Calculated properties

Calculations on La4S7 in I-42m with r2SCAN yield a ⟨q_Bader⟩(La) of 1.92 e and a ⟨q_Bader⟩(S) of -1.10 e.

Calculations on ZrRhPdZn in F-43m with r2SCAN yield a ⟨q_Bader⟩(Zr) of 1.73 e, a ⟨q_Bader⟩(Rh) of -1.07 e, a ⟨q_Bader⟩(Pd) of -0.87 e and a ⟨q_Bader⟩(Zn) of 0.21 e.

With r2SCAN, we obtain for Cu2Au6Zn in P4_2/mnm a ⟨q_Bader⟩(Cu) of 0.39 e, a ⟨q_Bader⟩(Au) of -0.25 e and a ⟨q_Bader⟩(Zn) of 0.69 e.

Calculations on CaRh4As2 in P4_2/mnm with r2SCAN yield a ⟨q_Bader⟩(Ca) of 1.42 e, a ⟨q_Bader⟩(Rh) of -0.26 e and a ⟨q_Bader⟩(As) of -0.19 e.

Calculations on La2GaAl2Si in P-6m2 with r2SCAN yield a ⟨q_Bader⟩(La) of 1.39 e, a ⟨q_Bader⟩(Ga) of -2.09 e, a ⟨q_Bader⟩(Al) of 0.83 e and a ⟨q_Bader⟩(Si) of -2.35 e.

With r2SCAN, we obtain for Y3Zr3NiTe2 in P-62m a ⟨q_Bader⟩(Y) of 1.40 e, a ⟨q_Bader⟩(Zr) of 0.52 e, a ⟨q_Bader⟩(Ni) of -2.31 e and a ⟨q_Bader⟩(Te) of -1.73 e.

Calculations on tin diselenide (SnSe2) in I-42d with r2SCAN+rVV10 yield a ⟨q_Bader⟩(Sn) of 1.26 e and a ⟨q_Bader⟩(Se) of -0.63 e.

With r2SCAN, we obtain for SmEr3S6 in P21/m a ⟨q_Bader⟩(Sm) of 1.97 e, a ⟨q_Bader⟩(Er) of 1.98 e and a ⟨q_Bader⟩(S) of -1.32 e.

With r2SCAN, we obtain for CuSb in Cmcm a ⟨q_Bader⟩(Cu) of -0.04 e and a ⟨q_Bader⟩(Sb) of 0.04 e.

With r2SCAN, we obtain for Y2Si in Pnma a ⟨q_Bader⟩(Y) of 1.28 e and a ⟨q_Bader⟩(Si) of -2.56 e.

Calculations on Tl3Ca2UTe6 in C2/m with r2SCAN+rVV10 yield a ⟨q_Bader⟩(Tl) of 0.49 e, a ⟨q_Bader⟩(Ca) of 1.46 e, a ⟨q_Bader⟩(U) of 1.75 e and a ⟨q_Bader⟩(Te) of -1.02 e.

With r2SCAN+rVV10, we obtain for Ca11AlBi9 in Iba2 a ⟨q_Bader⟩(Ca) of 1.38 e, a ⟨q_Bader⟩(Al) of 1.02 e and a ⟨q_Bader⟩(Bi) of -1.80 e.

Calculations on TiPdIn in P6_3/mmc with r2SCAN yield a ⟨q_Bader⟩(Ti) of 1.17 e, a ⟨q_Bader⟩(Pd) of -1.16 e and a ⟨q_Bader⟩(In) of -0.01 e.

With r2SCAN+rVV10, we obtain for PbHgPaBr6 in P-31c a ⟨q_Bader⟩(Pb) of 1.22 e, a ⟨q_Bader⟩(Hg) of 0.02 e, a ⟨q_Bader⟩(Pa) of 2.31 e and a ⟨q_Bader⟩(Br) of -0.59 e.

Calculations on Rb2ReH9 in P-62m with r2SCAN yield a ⟨q_Bader⟩(Rb) of 0.85 e, a ⟨q_Bader⟩(Re) of 1.24 e and a ⟨q_Bader⟩(H) of -0.33 e.

With r2SCAN, we obtain for α-silicon nitride a ⟨q_Bader⟩(Si) of 3.21 e and a ⟨q_Bader⟩(N) of -2.40 e.

With r2SCAN, we obtain for Cu4Zn8In in I4/mmm a ⟨q_Bader⟩(Cu) of -0.24 e, a ⟨q_Bader⟩(Zn) of 0.08 e and a ⟨q_Bader⟩(In) of 0.34 e.

Calculations on Y10Ga3Te3 in P-62m with r2SCAN yield a ⟨q_Bader⟩(Y) of 1.25 e, a ⟨q_Bader⟩(Ga) of -2.32 e and a ⟨q_Bader⟩(Te) of -1.84 e.

Calculations on TlCaInSe3 in Cmcm with r2SCAN+rVV10 yield a ⟨q_Bader⟩(Tl) of 0.61 e, a ⟨q_Bader⟩(Ca) of 1.49 e, a ⟨q_Bader⟩(In) of 1.00 e and a ⟨q_Bader⟩(Se) of -1.04 e.

Calculations on La4PtIn in F-43m with r2SCAN yield a ⟨q_Bader⟩(La) of 0.86 e, a ⟨q_Bader⟩(Pt) of -2.15 e and a ⟨q_Bader⟩(In) of -1.25 e.

With r2SCAN, we obtain for Sc2Bi in I4/mmm a ⟨q_Bader⟩(Sc) of 1.04 e and a ⟨q_Bader⟩(Bi) of -2.09 e.

Calculations on ScNiAl3 in P21/m with r2SCAN yield a ⟨q_Bader⟩(Sc) of 1.46 e, a ⟨q_Bader⟩(Ni) of -3.78 e and a ⟨q_Bader⟩(Al) of 0.77 e.

With r2SCAN+rVV10, we obtain for ordered BaI1.5Br0.5 in C2/m a ⟨q_Bader⟩(Ba) of 1.53 e, a ⟨q_Bader⟩(I) of -0.75 e and a ⟨q_Bader⟩(Br) of -0.80 e.

Calculations on D022 zirconium trialuminide in I4/mmm with r2SCAN yield a ⟨q_Bader⟩(Zr) of 0.88 e and a ⟨q_Bader⟩(Al) of -0.29 e.